First-principles data

When VW$_2$Al (Ama2, #40) is calculated with r2SCAN, the number of electrons in occupied 3d states per V atom is 3.9, the vanadium 3d band centre (filled states only, Fermi level at zero) is -1.52 eV, the number of electrons in occupied 5d states per W atom is 5.1, the tungsten 5d band centre (filled states only, Fermi level at zero) is -2.35 eV, the number of electrons in occupied 3p states per Al atom is 2.4 and the aluminum 3p band centre (filled states only, Fermi level at zero) is -3.06 eV. When neutral V$_{Nb}$ in Nb$_5$Si$_3$ (I4/mcm, #140) (Nb-rich chemical potential, lattice site 4c, frac. coords. [0, 0, 0]) is calculated with r2SCAN, the energy of formation is 2.96 eV. When Ag$_{i}$ in CaAgBi (P6$_3$mc, #186) (growth conditions most conducive to defect formation) is calculated with r²SCAN+rVV10 with HSE06 band edges, the midgap formation energy is 1.44 eV. When Sr$_2$SnBi$_2$ (P4/mbm, #127) is calculated with r²SCAN+rVV10, the electric field gradient (EFG) V$_{zz}$ at bismuth nuclei is -68.7 ×10²¹ V/m², the η$_Q$(Bi) is 0.43, the magnitude of C$_Q$(Bi) is 701 MHz and the maximum bismuth nuclear quadrupole resonance (NQR) frequency is 115 MHz. When Ag$_2$TeSe (Cm, #8) is calculated with r²SCAN with spin–orbit coupling (remark: The undoped crystal's own electrons and holes change the coefficient by 10 μV/K or more up to 10²¹ per cm³ at 300 K, up to 10²¹ at 600 K and up to 10²¹ at 900 K, and the second set's often at heavier doping and lower temperature too. Those values, of which some even have their sign reversed, hang on the overlap, and on giving electrons and holes the same relaxation time. r2SCAN can close a real gap. HSE06 gives these bands no gap), the intrinsic Seebeck coefficient along the least conductive principal axis at 300 K is 5 μV K⁻¹, the intrinsic Seebeck coefficient along the least conductive principal axis at 600 K is 13 μV K⁻¹ and the intrinsic Seebeck coefficient along the least conductive principal axis at 900 K is 25 μV K⁻¹. When BiMgPuO$_6$ (P-31c, #163) is calculated with HSE06, the calculated VBM–CBM gap is 2.11 eV. When Y$_3$AlO$_6$ (R-3, #148) (at T = 600 K) is calculated with r2SCAN, the frequency ω at which the normalized cumulative κ$_L$ of 100 nm grains reaches 50% is 80 cm^-1 and the frequency ω at which the normalized cumulative κ$_L$ of 100 nm grains reaches 90% is 208 cm^-1. When InGaO$_2$ (I4/mmm, #139) is calculated with r2SCAN, the volume per atom is 13.7 Å³ per atom. When ZrS (P4/nmm, #129) (+3% biaxial strain in (110), no Poisson relaxation) is calculated with LDA, the density of states within about 0.2 eV of the Fermi energy is 0.759 states/eV per atom and the Fermi-surface average of v$_F$ is 4.232 10⁵ m/s. We ran PBE0 on perovskite LaInO$_3$ and found that its calculated VBM–CBM gap is 5.06 eV. We ran r²SCAN with HSE06 band edges on Si$_{B}$ in Sr$_6$CaHf(BO$_3$)$_6$ (R-3, #148) (growth conditions most conducive to defect formation) and found that its defect formation energy of the +1 charge state for E$_F$ at the valence band edge is -2.69 eV, its defect formation energy of the 0 charge state for E$_F$ at the valence band edge is 2.61 eV and its defect formation energy of the -1 charge state for E$_F$ at the valence band edge is 6.84 eV. When SrCO3 (R3m) (+1% uniaxial strain along [1-100]) is calculated with r2SCAN, the strain energy E$_s$ is 0.492 meV/atom and the uniaxial stress (tension positive) is 1.228 GPa. We ran r2SCAN on a self-trapped hole in CuPdSbS3 (P212121) (remark: no self-trapped carrier was found) and found that its E$_{ST}$ is 0.00 eV. When Au$_2$In$_2$Bi (P-3m1, #164) is calculated with r2SCAN, the calculated VBM–CBM gap is 0.00 eV. We ran r²SCAN+U on KCuHfF$_7$ (Cmcm, #63) and found that its E$_{hull}$ is 1 meV/atom, its volumetric mass density is 5.21 g/cm³ and its formation energy per atom including spin-orbit coupling is -3.275 eV atom⁻¹. We ran SevenNet-l3i5 (machine-learned potential) on tetragonal Li4OBrI (I4mm) (remark: doubtful: it relaxed to a cell whose proportions differ from the given one's by over 8%) and found that its minimum optical phonon frequency ω$_{min}$ at the Γ point (imaginary modes negative) is 60.76 cm^-1.